First-principles data

## Zn2CrS4 (space group I-42m)
r2SCAN+rVV10 results
remark: doubtful
effective mass of electrons: 0.89 m_e

## NbMnRuSn (space group F-43m)
DFT-r2SCAN results
average Bader charge of Nb: 0.90 e
average Bader charge of Mn: 0.25 e
average Bader charge of Ru: -1.07 e
average Bader charge of Sn: -0.08 e

## K2CaCu2Br6 (space group C2/m)
r2SCAN+rVV10 results
E_hull: 68 meV per atom
atomisation energy per atom: 3.35 eV atom⁻¹
density: 3.60 g cm⁻³

## MnCo (space group P-6m2)
PET-OMAD-S (machine-learned potential) results
remark: without LO-TO splitting
highest-frequency Γ mode without LO–TO splitting: 297 cm-1